Computed values

Task: estimate the vdW-DF-cx result for beta-GaSe (P63/mmc).
Answer: volume of the unit cell 196.6 Å³ and number of formula units Z 4

Task: estimate the r2SCAN result for TiV$_{2}$Si (titanium vanadium silicide) (F$\bar{4}$3m).
Answer: volume of the unit cell 222.6 Å³ and number of atoms in the cell 16

Q: What does r2SCAN give for Be$_{4}$AlO$_{4}$N (P3m1)?
A: The volume of the unit cell is 72.70 Å³, the number of formula units Z is 1 and the volume per atom is 7.270 Å³.

Task: estimate the PBEsol result for the V-Ga compound V$_{3}$Ga$_{2}$ (P4/mbm).
Answer: volume of the unit cell 137.6 Å³ and number of formula units Z 2

Q: What does PBEsol give for CsKC$_{8}$N$_{6}$ (Cm) (remark: doubtful: two programs disagree under PBEsol)?
A: The volume of the unit cell is 668.3 Å³ and the number of formula units Z is 2.

Q: What does r2SCAN+rVV10 give for TlCuAsBr6 (C2)?
A: The volume of the unit cell (18 atoms) is 545.6 Å³.

Task: estimate the r2SCAN result for SrMgAg2 (P63/mmc).
Answer: volume of the unit cell 208.9 Å³ and number of atoms in the cell 8

Task: estimate the r2SCAN result for Pt$_{5}$CuGe$_{3}$ (platinum copper germanide) (I$\bar{4}$m2).
Answer: volume of the unit cell 295.4 Å³ and number of formula units Z 2